Task: estimate the r²SCAN+rVV10 result for F-43m CdS (110) on top of I-42d AgInSe$_2$ (110) (remark: not checked against measurements).
Answer: valence band discontinuity ΔE$_v$ (positive if higher in the film) -0.95 eV and conduction band discontinuity ΔE$_c$ (positive if higher in the film) 0.22 eV

Q: What does r²SCAN + SOC give for conduction electrons in cubic Hf$_3$N$_4$ (I-43d, #220)?
A: The S (900 K, doping 1e+18 cm⁻³) is -581 μV K⁻¹, the S (900 K, doping 1e+19 cm⁻³) is -385 μV K⁻¹, the S (900 K, doping 1e+20 cm⁻³) is -197 μV K⁻¹ and the S (900 K, doping 1e+21 cm⁻³) is -65 μV K⁻¹.

Q: What does r²SCAN+rVV10 give for TaWSeS3 (Pm)?
A: The layer thickness z$_{max}$ − z$_{min}$ from atomic coordinates is 3.25 Å, the single-layer strain on separation from the parent crystal is 0.0 %, the d$_{interlayer}$ (bulk) is 6.21 Å and the shortest interatomic distance between layers is 3.54 Å.

Task: estimate the r²SCAN result for Co1 Mn3 Sc2 (C2/m, #12).
Answer: intraband plasma frequency 3.26 eV, root-mean-square Fermi velocity 2.90 ×10⁵ m/s, ρλ 14.7 ×10⁻¹⁶ Ω m², lowest plasma frequency ω$_p$ 2.84 eV, largest intraband plasma frequency 3.59 eV and best-axis ρλ 11.2 ×10⁻¹⁶ Ω m²

Task: estimate the r²SCAN result for amorphous Ni$_7$W$_3$ (remark: a learned potential made the glass; some cells are partly ordered; not converged).
Answer: S(300 K) 3.0 μV K⁻¹

Q: What does r²SCAN with HSE06 band edges give for $\mathrm{F_{O}}$ in K1 Na1 Nd1 O5 Ta1 (P4/nmm, #129) (site 8j at 0.02 0.02 0.67) (remark: further charges may be stable)?
A: The zero-phonon energy for hole capture at a centre of charge 0 is 4.38 eV, the reorganisation energy λ for hole capture by a centre of charge 0 is 1.36 eV, the average vibrational quantum for hole capture by a center of charge 0 is 71 meV, the S (Huang–Rhys, lower bound) for h⁺ capture at q = 0 is 19.3, the classical activation energy for non-radiative capture of a hole by the defect with charge 0 is 1.68 eV and the PL band maximum ħω_max for radiative capture of a VBM hole in charge state 0 is 3.02 eV.

Q: What does r²SCAN+rVV10 shifted to the HSE06 gap give for C$_{12}$H$_{19}$O$_4$P (P2$_1$, #4)?
A: The RI at 589 nm (along b) is 1.61, the RI at 589 nm (vibration direction 28° from a) is 1.64 and the index of refraction at 589 nm for light polarized 18° from the c-axis is 1.70.

Q: What does r²SCAN give for MgPd6Ag2 (P42/mnm)?
A: The intraband plasma frequency is 4.64 eV, the root-mean-square Fermi velocity is 4.27 ×10⁵ m/s, the ρλ is 11.9 ×10⁻¹⁶ Ω m², the lowest plasma frequency ω$_p$ is 4.54 eV, the largest intraband plasma frequency is 4.83 eV and the best-axis ρλ is 10.3 ×10⁻¹⁶ Ω m².